Calculated properties

S4 Sn1 Zr1 (P2/m) / LDA / unit cell volume: 129.1 Å³ / number of atoms in the cell: 6
Ge1 In1 Sb1 Se4 (I-4m2) / SevenNet-0 (machine-learned potential) / unit cell volume: 369.8 Å³ / number of atoms in the cell: 14
Cr5 Mo4 (I4/mmm) / PBEsol / unit-cell volume: 236.3 Å³ / number of formula units Z: 2
Co2Sb3 (R-3c) / r²SCAN / unit cell volume (hexagonal axes, 30 atoms): 572.4 Å³
Sc3Ni2Hg (P4/mmm) / PBEsol / unit-cell volume: 102.3 Å³ / number of formula units Z: 1 / volume per atom: 17.05 Å³
As1 Cu2 Ni2 P1 (P4mm) / PBEsol / conventional cell volume (6 atoms): 74.47 Å³ / volume per atom: 12.41 Å³
B12 Be1 U1 (F-43m) / r²SCAN / cell volume: 421.7 Å³ / number of formula units Z: 4
Ca1 Rh1 Zn2 (Cmcm) / HSEsol+SOC / unit cell volume (Z = 4): 298.3 Å³
Ca1 Mg1 Sc2 Zn4 (R-3m) / r²SCAN / cell volume (hexagonal axes, 24 atoms): 464.4 Å³
AuGaTiS4 (Imma) / r2SCAN+rVV10 / volume of the unit cell (28 atoms): 552.7 Å³
Sb<sub>2</sub>O<sub>3</sub> (antimony sesquioxide) (Fd-3m) / MACE-MPA-0+D3(BJ) (machine-learned potential) / unit-cell volume (Z = 16): 1406 Å³
Mn2GeTe4 (P-4m2) / r2SCAN+rVV10 / cell volume (Z = 1): 211.4 Å³